Calculated properties

* LaPdGa intermetallic in #62: r2SCAN meta-GGA elastic constant C$_{11}$ 110 GPa, elastic constant C$_{12}$ 53.1 GPa, elastic constant C$_{13}$ 71.2 GPa, elastic constant C$_{22}$ 131 GPa, elastic constant C$_{23}$ 83.2 GPa, elastic constant C$_{33}$ 103 GPa
* sodium yttrium tin oxide (NaYSn$_2$O$_6$) in #123, on the lattice of NaLaSn2O6: DFT (PBEsol) harmonic average of the effective mass of holes over crystal directions 1.631 m_0
* CuPd(110)/rutile-structured TiO$_2$(100): r2SCAN+rVV10 equilibrium interface separation d$_{eq}$ 1.82 Å
* Cd contact on AlGaSb$_2$(110): r2SCAN with HSE06 band edges (remark: this method failed a lab check: a barrier's change between two contacts on one III–V crystal; this method failed a lab check: a barrier's change between two nitrides or other such compounds on Si or Ge) barrier height Φ$_{Bn}$ 0.651 eV, barrier height Φ$_{Bp}$ 0.197 eV